Na5CrCl8 (space group Cmmm) by r²SCAN+U+rVV10 → total magnetic moment per formula unit 3.00 μB
PHI2 (space group P-1) by optB86b-vdW → total magnetic moment 0.00 μB/formula unit